1. Cs2RbIrO4 (cesium rubidium iridium oxide) in No. 119: r2SCAN conventional cell volume 351.0 Å³, number of formula units Z 2
2. Nb3Al8 in C2/m: r2SCAN volume of the unit cell 350.3 Å³, number of atoms in the cell 22
3. potassium hexachlorohafnate(IV) (K2HfCl6) in No. 162: HSEsol unit cell volume 277.6 Å³, number of atoms in the cell 9
4. ZrTi3Si2Ge2 in Pm: r2SCAN unit cell volume (8 atoms) 129.0 Å³
5. CaZrIr6Si4 (calcium zirconium iridium silicide) in No. 191: MACE-MPA-0 (machine-learned potential) unit-cell volume 193.1 Å³, number of atoms in the cell 12
6. Cd2SSe in Pmn21: LDA unit cell volume 202.4 Å³, number of formula units Z 2
7. Al1 Li1 Po2 in No. 122: r2SCAN+rVV10 unit cell volume (Z = 4) 520.6 Å³, volume per atom 32.54 Å³
8. N5 Ta1 Ti2 V1 Zr1 in No. 44: PET-OMat-S (machine-learned potential) conventional cell volume 205.5 Å³, number of atoms in the cell 20
9. BaIn2P2 in P21/m: r2SCAN+rVV10 volume of the unit cell 544.2 Å³, number of atoms in the cell 20, volume per atom 27.21 Å³
10. NiTaO4 (nickel tantalum oxide) in No. 119: vdW-DF-cx cell volume (12 atoms) 138.2 Å³, volume per atom 11.51 Å³
11. Fe2 Ge4 Ir1 Ru1 Sr2 in No. 21: BEEF-vdW volume of the conventional unit cell 381.9 Å³, number of formula units Z 2
12. Ca2PbNpO6 (calcium lead neptunium oxide) in No. 146: r2SCAN conventional cell volume (hexagonal axes, Z = 3) 467.4 Å³